Computed values

According to r²SCAN, HfMnSb2 in P-3m1 has a volume of the conventional unit cell (4 atoms) of 93.68 Å³.
At the GGA-PBEsol level, CsCl-type LuPd shows a volume of the conventional unit cell of 39.10 Å³, a number of formula units Z of 1 and a volume per atom of 19.55 Å³.
At the optPBE-vdW level, HfV2CN2 in I4mm, no. 107 shows a volume of the conventional unit cell (12 atoms) of 122.2 Å³.
According to LAK, In2GaAlN4 in Cm, no. 8 has a volume of the conventional unit cell of 216.1 Å³ and a number of formula units Z of 2.
At the r2SCAN+rVV10 level, LuPS4 in P-1, no. 2 shows a volume of the conventional unit cell of 275.3 Å³ and a number of formula units Z of 2.
According to r2SCAN+rVV10, ordered K0.5Li0.5InBr4 in I-4m2, no. 119 has a volume of the conventional unit cell (24 atoms) of 869.0 Å³.
According to GGA-PBEsol, Dy3Li3Si2Ge in P-62m, no. 189 has a volume of the conventional unit cell of 176.8 Å³ and a number of formula units Z of 1.
At the r2SCAN+U level, Ba2CrF6 in P-1, no. 2 shows a volume of the conventional unit cell (Z = 2) of 277.9 Å³.
According to r²SCAN, Hf6P2N in C2/m has a volume of the conventional unit cell of 306.0 Å³ and a number of atoms in the cell of 18.
At the r²SCAN level, TiRhPdPt in Pmmm, no. 47 shows a volume of the conventional unit cell (4 atoms) of 58.16 Å³.
According to r²SCAN, NaSr2O6I in R-3, no. 148 has a volume of the conventional unit cell (hexagonal axes) of 404.7 Å³, a number of formula units Z of 3 and a volume per atom of 13.49 Å³.
According to r²SCAN, Ca3Cu2Zn2P4 in P-3m1, no. 164 has a volume of the conventional unit cell (11 atoms) of 204.8 Å³ and a volume per atom of 18.62 Å³.
According to r2SCAN+rVV10, NaSr6N3I4 in R-3m, no. 166 has a volume of the conventional unit cell (hexagonal axes, 42 atoms) of 1141 Å³ and a volume per atom of 27.16 Å³.
According to MACE-MPA-0 (machine-learned potential), ScSn2TaO6 in P4/mmm has a volume of the conventional unit cell of 137.6 Å³, a number of formula units Z of 1 and a volume per atom of 13.76 Å³.
At the r2SCAN+rVV10 level, KOsCl6 in R-3, no. 148 shows a volume of the conventional unit cell (hexagonal axes, Z = 3) of 598.3 Å³ and a volume per atom of 24.93 Å³.
According to r²SCAN, wurtzite SiGe in P63mc has a volume of the conventional unit cell of 85.20 Å³ and a number of formula units Z of 2.
At the r²SCAN level, ZrTaWTc3 in P3m1, no. 156 shows a volume of the conventional unit cell (6 atoms) of 96.78 Å³.
At the LDA+SOC level, COSe in R3m, no. 160 shows a volume of the conventional unit cell (hexagonal axes) of 178.3 Å³, a number of formula units Z of 3 and a volume per atom of 19.82 Å³.
According to GGA-PBE, Hf3Sn in Fm-3m, no. 225 has a volume of the conventional unit cell (Z = 4) of 350.4 Å³ and a volume per atom of 21.90 Å³.
At the r²SCAN level, YHfNi in P4/nmm, no. 129 shows a volume of the conventional unit cell (Z = 2) of 128.9 Å³ and a volume per atom of 21.48 Å³.
At the r²SCAN level, Sr3HfZr2O9 in P4/mmm, no. 123 shows a volume of the conventional unit cell of 212.2 Å³ and a number of formula units Z of 1.
At the r²SCAN level, Sc4TeSe5 in C2 shows a volume of the conventional unit cell of 507.3 Å³ and a number of atoms in the cell of 20.
According to HSE03, GaGeSb in R-3m, no. 166 has a volume of the conventional unit cell (hexagonal axes) of 489.3 Å³, a number of atoms in the cell of 18 and a volume per atom of 27.18 Å³.
At the SevenNet-l3i5 (machine-learned potential) level, CdHg4ZnSe3Te3 in Cm shows a volume of the conventional unit cell of 779.2 Å³, a number of atoms in the cell of 24 and a volume per atom of 32.47 Å³.
According to r²SCAN, YSc2InN4 in R3m, no. 160 has a volume of the conventional unit cell (hexagonal axes, 24 atoms) of 299.7 Å³.
At the MACE-MPA-0 (machine-learned potential) level, SnGe7Pb4 in Cm, no. 8 shows a volume of the conventional unit cell of 723.8 Å³ and a number of formula units Z of 2.
According to MACE-MPA-0 (machine-learned potential), TaNb2P3 in Immm has a volume of the conventional unit cell of 181.5 Å³ and a number of formula units Z of 2.
At the PET-MAD-S 1.6+D3(BJ) (machine-learned potential) level, In2Te5(II) shows a volume of the conventional unit cell (84 atoms) of 2886 Å³.
At the r²SCAN level, PtAg3 in I4/mmm, no. 139 shows a volume of the conventional unit cell (Z = 2) of 133.1 Å³ and a volume per atom of 16.64 Å³.
According to r2SCAN+D3(BJ), ZrS2 in R-3m, no. 166 has a volume of the conventional unit cell (hexagonal axes) of 209.4 Å³ and a number of formula units Z of 3.
According to HSE, CaCdSn2O6 in R3, no. 146 has a volume of the conventional unit cell (hexagonal axes, 30 atoms) of 395.4 Å³.
According to r²SCAN, NaLaHfZrO6 in I-4 has a volume of the conventional unit cell of 267.3 Å³ and a number of formula units Z of 2.